[r²SCAN] Ir5Si3 (Pbam): total spin moment = 0.00 μB/formula unit